[r²SCAN+rVV10 and r²SCAN] GeSiS3 [P21/c, #14]: Fröhlich polaron constant α of conduction electrons = 1.29, conduction-band polaron binding energy = 40 meV, polaronic electron mass = 0.74 mₑ, mean longitudinal optical phonon energy = 30 meV
[r²SCAN] NiLa2PN [P21/m, #11]: R at λ = 450 nm = 36 %, R at λ = 550 nm = 39 %, R at λ = 633 nm = 39 %, R at λ = 650 nm = 39 %
[r²SCAN] barium cerium hafnium oxide Ba3CeHf2O9 [P-3m1, #164]: average QTAIM charge of Ba = 1.59 e, average QTAIM charge of Ce = 2.32 e, average QTAIM charge of Hf = 2.68 e, average QTAIM charge of O = -1.38 e
[HSE06 + spin-orbit coupling] CaSrBa2Sb2O [Immm, #71]: σaa/τ at zero doping and T = 600 K = 0.0036 ×10¹⁸ per Ω m s, σaa/τ at zero doping and T = 900 K = 0.072 ×10¹⁸ per Ω m s, intrinsic b-axis conductivity per unit relaxation time (σb/τ) at T = 600 K = 0.0026 ×10¹⁸ per Ω m s, intrinsic b-axis conductivity per unit relaxation time (σb/τ) at T = 900 K = 0.053 ×10¹⁸ per Ω m s, c-axis electrical conductivity per relaxation time σ/τ of the undoped material at 600 K = 0.00032 ×10¹⁸ per Ω m s, c-axis electrical conductivity per relaxation time σ/τ of the undoped material at 900 K = 0.0062 ×10¹⁸ per Ω m s